OsCoBaO6 (space group P312), evaluated at temperature T = 300 K / r2SCAN+U / lattice thermal conductivity along the a axis: 6.5 W m⁻¹ K⁻¹ / lattice contribution to the b-axis thermal conductivity: 6.5 W m⁻¹ K⁻¹ / c-axis lattice thermal conductivity: 3.3 W m⁻¹ K⁻¹
K3VO8C (space group Cm), evaluated at temperature T = 300 K / r²SCAN / lattice thermal conductivity along the a axis: 0.77 W m⁻¹ K⁻¹ / lattice contribution to the b-axis thermal conductivity: 0.95 W m⁻¹ K⁻¹ / c-axis lattice thermal conductivity: 0.97 W m⁻¹ K⁻¹
Th3P4 (space group I-43d), at 300 K / r²SCAN / phonon thermal conductivity: 4.5 W m⁻¹ K⁻¹ / monoisotopic lattice thermal conductivity: 4.5 W m⁻¹ K⁻¹ / κ_lat (grain size 100 nm): 3.0 W m⁻¹ K⁻¹ / phononic thermal diffusivity: 2.7 mm²/s / volumetric specific heat at constant volume: 1.65 MJ/(m³ K) / heat-capacity-weighted anharmonic linewidth (% of frequency): 1.1
Al2MnSeS3 (space group P1), evaluated at temperature T = 300 K / r²SCAN / phonon thermal conductivity: 9.1 W m⁻¹ K⁻¹ / monoisotopic lattice thermal conductivity: 9.2 W m⁻¹ K⁻¹ / κ_lat (grain size 100 nm): 4.3 W m⁻¹ K⁻¹ / phononic thermal diffusivity: 5.7 mm²/s / volumetric specific heat at constant volume: 1.59 MJ/(m³ K) / heat-capacity-weighted anharmonic linewidth (% of frequency): 0.95
Sr4Te3Se (space group P2/c), evaluated at temperature T = 300 K / r2SCAN+rVV10 / lattice thermal conductivity along the a axis: 5.7 W m⁻¹ K⁻¹ / lattice contribution to the b-axis thermal conductivity: 5.3 W m⁻¹ K⁻¹ / c-axis lattice thermal conductivity: 5.6 W m⁻¹ K⁻¹
alpha2-AlTi3, evaluated at temperature T = 600 K / r²SCAN (remark: metallic, and in good metals electrons carry most of the heat; by r2SCAN, their part is 14 W/(m K) at 300 K; the lattice part leaves out scattering by electrons, so may be too high) / lattice thermal conductivity along the a axis: 7.0 W m⁻¹ K⁻¹ / lattice contribution to the b-axis thermal conductivity: 7.0 W m⁻¹ K⁻¹ / c-axis lattice thermal conductivity: 12 W m⁻¹ K⁻¹
BiMgBaF (space group P4/nmm), evaluated at temperature T = 600 K / r2SCAN+rVV10 / phonon thermal conductivity: 1.8 W m⁻¹ K⁻¹ / monoisotopic lattice thermal conductivity: 1.8 W m⁻¹ K⁻¹ / κ_lat (grain size 100 nm): 1.4 W m⁻¹ K⁻¹ / phononic thermal diffusivity: 1.1 mm²/s / volumetric specific heat at constant volume: 1.55 MJ/(m³ K) / heat-capacity-weighted anharmonic linewidth (% of frequency): 4.4
Cd2OTe (space group I-42d), evaluated at temperature T = 300 K / r²SCAN / phonon thermal conductivity: 2.4 W m⁻¹ K⁻¹ / monoisotopic lattice thermal conductivity: 2.4 W m⁻¹ K⁻¹ / κ_lat (grain size 100 nm): 1.5 W m⁻¹ K⁻¹ / phononic thermal diffusivity: 1.5 mm²/s / volumetric specific heat at constant volume: 1.61 MJ/(m³ K) / heat-capacity-weighted anharmonic linewidth (% of frequency): 2.1
RuNd2NaO6 (space group P21/c), evaluated at temperature T = 600 K / r²SCAN / lattice thermal conductivity along the a axis: 1.7 W m⁻¹ K⁻¹ / lattice contribution to the b-axis thermal conductivity: 1.9 W m⁻¹ K⁻¹ / c-axis lattice thermal conductivity: 1.6 W m⁻¹ K⁻¹
ScAuSrS3 (space group P21/m), evaluated at temperature T = 600 K / r²SCAN (remark: metallic, and in good metals electrons carry most of the heat; the lattice part leaves out scattering by electrons, so may be too high) / lattice thermal conductivity along the a axis: 0.61 W m⁻¹ K⁻¹ / lattice contribution to the b-axis thermal conductivity: 2.1 W m⁻¹ K⁻¹ / c-axis lattice thermal conductivity: 0.50 W m⁻¹ K⁻¹
SrCaAg2As2 (space group P-3m1), at 300 K / r²SCAN / lattice thermal conductivity along the a axis: 1.8 W m⁻¹ K⁻¹ / lattice contribution to the b-axis thermal conductivity: 1.8 W m⁻¹ K⁻¹ / c-axis lattice thermal conductivity: 1.1 W m⁻¹ K⁻¹
CaSr2BaSe4 (space group P2/m), evaluated at temperature T = 600 K / r2SCAN+rVV10 / lattice thermal conductivity along the a axis: 2.3 W m⁻¹ K⁻¹ / lattice contribution to the b-axis thermal conductivity: 2.5 W m⁻¹ K⁻¹ / c-axis lattice thermal conductivity: 2.3 W m⁻¹ K⁻¹
V3As2O9 (space group P4bm), evaluated at temperature T = 300 K / r2SCAN+U+rVV10 / lattice thermal conductivity along the a axis: 8.9 W m⁻¹ K⁻¹ / lattice contribution to the b-axis thermal conductivity: 8.9 W m⁻¹ K⁻¹ / c-axis lattice thermal conductivity: 3.8 W m⁻¹ K⁻¹
VYSe4 (space group P-1), evaluated at temperature T = 300 K / r2SCAN+rVV10 / phonon thermal conductivity: 1.6 W m⁻¹ K⁻¹ / monoisotopic lattice thermal conductivity: 1.6 W m⁻¹ K⁻¹ / κ_lat (grain size 100 nm): 1.1 W m⁻¹ K⁻¹ / phononic thermal diffusivity: 1.1 mm²/s / volumetric specific heat at constant volume: 1.40 MJ/(m³ K) / heat-capacity-weighted anharmonic linewidth (% of frequency): 2.1
UNCl (space group P4/nmm), at 600 K / r²SCAN / phonon thermal conductivity: 3.0 W m⁻¹ K⁻¹ / monoisotopic lattice thermal conductivity: 3.0 W m⁻¹ K⁻¹ / κ_lat (grain size 100 nm): 2.6 W m⁻¹ K⁻¹ / phononic thermal diffusivity: 1.4 mm²/s / volumetric specific heat at constant volume: 2.20 MJ/(m³ K) / heat-capacity-weighted anharmonic linewidth (% of frequency): 5.0
defect chalcopyrite In2ZnTe4, evaluated at temperature T = 600 K / r2SCAN+rVV10 / lattice thermal conductivity along the a axis: 1.7 W m⁻¹ K⁻¹ / lattice contribution to the b-axis thermal conductivity: 1.7 W m⁻¹ K⁻¹ / c-axis lattice thermal conductivity: 1.6 W m⁻¹ K⁻¹
FeAs4 (space group C2/m), evaluated at temperature T = 300 K / r²SCAN / lattice thermal conductivity along the a axis: 26 W m⁻¹ K⁻¹ / lattice contribution to the b-axis thermal conductivity: 29 W m⁻¹ K⁻¹ / c-axis lattice thermal conductivity: 21 W m⁻¹ K⁻¹
V8N (space group P42/mnm), evaluated at temperature T = 600 K / r²SCAN (remark: metallic, and in good metals electrons carry most of the heat; the lattice part leaves out scattering by electrons, so may be too high) / phonon thermal conductivity: 19 W m⁻¹ K⁻¹ / monoisotopic lattice thermal conductivity: 19 W m⁻¹ K⁻¹ / κ_lat (grain size 100 nm): 14 W m⁻¹ K⁻¹ / phononic thermal diffusivity: 5.9 mm²/s / volumetric specific heat at constant volume: 3.20 MJ/(m³ K) / heat-capacity-weighted anharmonic linewidth (% of frequency): 0.65
defect-spinel Al2S3, evaluated at temperature T = 600 K / r²SCAN / phonon thermal conductivity: 3.2 W m⁻¹ K⁻¹ / monoisotopic lattice thermal conductivity: 3.2 W m⁻¹ K⁻¹ / κ_lat (grain size 100 nm): 2.4 W m⁻¹ K⁻¹ / phononic thermal diffusivity: 1.5 mm²/s / volumetric specific heat at constant volume: 2.13 MJ/(m³ K) / heat-capacity-weighted anharmonic linewidth (% of frequency): 3.4
SnCaO3 (space group Pnma), evaluated at temperature T = 600 K / r²SCAN / lattice thermal conductivity along the a axis: 3.4 W m⁻¹ K⁻¹ / lattice contribution to the b-axis thermal conductivity: 3.5 W m⁻¹ K⁻¹ / c-axis lattice thermal conductivity: 3.5 W m⁻¹ K⁻¹
Ba2N2F (space group C2/c), at 300 K / r²SCAN (remark: metallic, and in good metals electrons carry most of the heat; the lattice part leaves out scattering by electrons, so may be too high) / phonon thermal conductivity: 1.8 W m⁻¹ K⁻¹ / monoisotopic lattice thermal conductivity: 1.8 W m⁻¹ K⁻¹ / κ_lat (grain size 100 nm): 1.5 W m⁻¹ K⁻¹ / phononic thermal diffusivity: 1.0 mm²/s / volumetric specific heat at constant volume: 1.78 MJ/(m³ K)
TiPbO3 (space group P21/m), evaluated at temperature T = 300 K / r²SCAN / lattice thermal conductivity along the a axis: 2.1 W m⁻¹ K⁻¹ / lattice contribution to the b-axis thermal conductivity: 3.9 W m⁻¹ K⁻¹ / c-axis lattice thermal conductivity: 1.5 W m⁻¹ K⁻¹; vs experiment: TiPbO3 (P4mm): thermal conductivity 2 W/(m K) (single crystal)
CdCa2Sb2 (space group Pnma), evaluated at temperature T = 300 K / r2SCAN+rVV10 / phonon thermal conductivity: 0.71 W m⁻¹ K⁻¹ / monoisotopic lattice thermal conductivity: 0.72 W m⁻¹ K⁻¹ / κ_lat (grain size 100 nm): 0.60 W m⁻¹ K⁻¹ / phononic thermal diffusivity: 0.52 mm²/s / volumetric specific heat at constant volume: 1.37 MJ/(m³ K) / heat-capacity-weighted anharmonic linewidth (% of frequency): 5.5